First-principles data

| formula | space group | method | unit cell volume [Å³] | number of atoms in the cell |
|---|---|---|---|---|
| Pb3Hg3SeTe5 | Cm | MACE-MPA-0 (machine-learned potential) | 903.6 | 24 |